First-principles data

Within DFT (PBEsol), rock-salt zinc sulfide is found to have a cell volume (Z = 4) of 126.4 Å³.